{"formula": "Pd3Se4", "sg": "Fd-3m, #227", "xc": "optB86b-vdW", "unit-cell volume (Z = 8) [Å³]": 1178, "volume per atom [Å³]": 21.04}